Simulation summary

Q: What does r2SCAN+rVV10 give for ScSnTe3 (space group P2_1/m)?
A: The colour CIELAB (L*) is 67, the colour CIELAB (a*) is -2, the colour CIELAB (b*) is -2 and the colour CIELAB (C*) is 3.

Q: What does r²SCAN give for CaPtAl4 (space group Cmcm)?
A: The colour CIELAB (L*) is 81, the colour CIELAB (a*) is 2, the colour CIELAB (b*) is 1 and the colour CIELAB (C*) is 2.

Q: What does r2SCAN+rVV10 give for Sr3Ir2Sb3 (space group Cmcm)?
A: The colour CIELAB (L*) is 68, the colour CIELAB (a*) is 1, the colour CIELAB (b*) is 4 and the colour CIELAB (C*) is 4.

Q: What does r²SCAN give for MgCu2Ge (space group Cmcm)?
A: The colour CIELAB (L*) is 82, the colour CIELAB (a*) is -1, the colour CIELAB (b*) is 10 and the colour CIELAB (C*) is 10.